Computed values

InGaAlSb3 [Cc]
functional: r2SCAN meta-GGA
remark: doubtful
relative permittivity ε<sub>r</sub> (electronic contribution, averaged over directions): 13.31
long-wavelength refractive index n<sub>∞</sub> averaged over polarisation directions: 3.648

WMg<sub>2</sub>O<sub>5</sub> (001) surface [Cmcm], Mg-terminated, with O beneath
functional: r2SCAN meta-GGA
mean in-plane tensile surface stress: -0.8 N/m

Mg5ZnO6 [C2/m], (10-1) surface, ending in Mg5ZnO6 over Mg5ZnO6
functional: r2SCAN meta-GGA
γ<sub>surf</sub>: 1.04 J/m²

maslovite (PtBiTe)
functional: r2SCAN meta-GGA
λ<sub>e</sub>-ph: 0.44
percentage of the electron-phonon coupling constant λ from the three lowest branches: 16 %
superconducting transition temperature: 0.34 K
anisotropic superconducting transition temperature: 0.41 K
McMillan T<sub>c</sub>: 0.39 K
critical temperature T<sub>c</sub> estimated with the Allen–Dynes equation: 0.40 K
observed: PtBiTe (pyrite type): superconducting temperature 1.15 K